r²SCAN+U run on FeSr₂O₄ (P2₁/c) finished: mean net atomic charge of Sr from Bader analysis = 1.62 e, mean net atomic charge of Fe from Bader analysis = 1.75 e, mean net atomic charge of O from Bader analysis = -1.25 e
DFT-r2SCAN run on Sn₃GaSr₃ (C2/m) finished: Sr 4d partial density of states at the Fermi level per eV per Sr atom = 0.28, Ga 4s partial density of states at the Fermi level per eV per Ga atom = 0.055, Ga 4p partial density of states at the Fermi level per eV per Ga atom = 0.18, Sn 5s partial density of states at the Fermi level per eV per Sn atom = 0.023, Sn 5p partial density of states at the Fermi level per eV per Sn atom = 0.20
r²SCAN+D3(BJ)-ATM run on Al₄CO₄ (Cmc2₁), H_{O} (site 2 of 3), on 1 of 16 sublattice sites finished: total spin moment per cell = 1 Bohr magnetons, maximum spin magnetic moment on a single atom = 0.081 Bohr magnetons
r²SCAN+rVV10 run on SnCa₅Se₆ (C2/m) finished: single-crystal elastic constant C46 = 13.1 GPa
DFT-r2SCAN run on Pt₂Pd₇Fe₂ (P1̄) finished: V/N = 14.6 Å3/atom
DFT-PBEsol run on ZnAgPtPd (I4/mmm) finished: bulk modulus K = 176 GPa
r²SCAN+rVV10 run on Ag₂Sr₃I₈ (C2/m) finished: V/N = 41.5 Å3/atom
r²SCAN+rVV10 run on GeAsTe₃ (P3̄1m), neutral Vac_{Te}, under tellurium-rich conditions finished: defect formation energy without geometry optimisation = 1.81 eV, ΔM_net = 0.0 Bohr magnetons
DFT-PBEsol run on Pt₃Ti₂ZrSi₃ (P3m1), (0001) biaxial strain, ε = +1% finished: effective mass of electrons = 0.48 m0
r²SCAN with spin–orbit coupling run on CdHg₂S₃ (Cmc2₁) (remark: The undoped crystal's own electrons and holes change the coefficient by 10 μV/K or more up to 10¹⁸ per cm³ at 600 K and up to 10¹⁹ at 900 K, and the second set's often at heavier doping and lower temperature too. Those values, of which some even have their sign reversed, hang on the gap, and on giving electrons and holes the same relaxation time. r2SCAN usually makes a gap too narrow. HSE06 gives these bands a gap of 1.02 eV) finished: undoped electrical conductivity over relaxation time along the a axis at 300 K = 0.00039 ×10¹⁸ per Ω m s, undoped electrical conductivity over relaxation time along the a axis at 600 K = 0.068 ×10¹⁸ per Ω m s, undoped electrical conductivity over relaxation time along the a axis at 900 K = 0.45 ×10¹⁸ per Ω m s, intrinsic σ/τ along b at 300 K = 0.00040 ×10¹⁸ per Ω m s, intrinsic σ/τ along b at 600 K = 0.069 ×10¹⁸ per Ω m s, intrinsic σ/τ along b at 900 K = 0.46 ×10¹⁸ per Ω m s
HSE06 with spin–orbit coupling run on MgCaSrSbP (Cmc2₁) finished: intrinsic conductivity normalised by the relaxation time τ at 900 K = 0.0011 ×10¹⁸ per Ω m s
DFT-r2SCAN run on Rh₃SmSi₂ (P6/mmm) finished: V/N = 16.1 Å3/atom